| crystal | space group | functional | net magnetic moment [μB per formula unit] |
|---|---|---|---|
| YPt3B | #187 | r2SCAN meta-GGA | 0.00 |
| AlB2-type UB2 | - | DFT (PBE) | 0.00 |